Computed values

r2SCAN+rVV10 run on ZnGa₂Te₂S₂ (space group C2) finished: mean Bader charge on zinc atoms = 0.77 e, mean Bader charge on gallium atoms = 0.99 e, mean Bader charge on tellurium atoms = -0.47 e, mean Bader charge on sulfur atoms = -0.92 e
r2SCAN+rVV10 run on C₃₈H₃₆ (space group P1̄) finished: mean Bader charge on carbon atoms = -0.03 e, mean Bader charge on hydrogen atoms = 0.03 e
r2SCAN+rVV10 run on Ra2PI (space group R-3m) finished: mean Bader charge on radium atoms = 1.39 e, mean Bader charge on phosphorus atoms = -1.95 e, mean Bader charge on iodine atoms = -0.83 e
r²SCAN run on YScSi₄CN₆ (space group P6₃mc) finished: mean Bader charge on yttrium atoms = 2.13 e, mean Bader charge on scandium atoms = 2.05 e, mean Bader charge on silicon atoms = 3.12 e, mean Bader charge on carbon atoms = -2.98 e, mean Bader charge on nitrogen atoms = -2.28 e
r²SCAN run on La₂Zn₂Sn (space group P4/mbm) finished: mean Bader charge on lanthanum atoms = 1.20 e, mean Bader charge on zinc atoms = -0.70 e, mean Bader charge on tin atoms = -1.01 e
r2SCAN+rVV10 run on FrZnBi (space group P6̄m2) finished: mean Bader charge on francium atoms = 0.70 e, mean Bader charge on zinc atoms = 0.12 e, mean Bader charge on bismuth atoms = -0.82 e
r²SCAN run on Hf₃GeO₈ (space group I4̄2m) finished: mean Bader charge on hafnium atoms = 2.75 e, mean Bader charge on germanium atoms = 2.50 e, mean Bader charge on oxygen atoms = -1.34 e
r²SCAN run on La₇Sn₃C₂ (space group Cmmm) finished: mean Bader charge on lanthanum atoms = 1.34 e, mean Bader charge on tin atoms = -1.81 e, mean Bader charge on carbon atoms = -1.97 e
r²SCAN run on LaScIrO₆ (space group P3̄1c) finished: mean Bader charge on lanthanum atoms = 2.29 e, mean Bader charge on scandium atoms = 2.10 e, mean Bader charge on iridium atoms = 2.30 e, mean Bader charge on oxygen atoms = -1.12 e
r2SCAN+U run on CrWO₄ (space group Cmmm) finished: mean Bader charge on chromium atoms = 1.93 e, mean Bader charge on tungsten atoms = 2.91 e, mean Bader charge on oxygen atoms = -1.21 e
r2SCAN+rVV10 run on (H₅O₂)₂(SO₄) (space group P4̄2₁c) finished: mean Bader charge on hydrogen atoms = 0.66 e, mean Bader charge on sulfur atoms = 4.08 e, mean Bader charge on oxygen atoms = -1.34 e
r²SCAN run on La8Al (space group I4/mmm) finished: mean Bader charge on lanthanum atoms = 0.18 e, mean Bader charge on aluminum atoms = -1.44 e